r2SCAN meta-GGA predicts that a (110)-oriented surface of Cr3Rh7 [#12] (14.4 Å film) (remark: not the ground state; doubtful: a reported test of magnetic order or of stability may not show what is said of it) has a magnetization M of 0.60 Bohr magnetons per atom.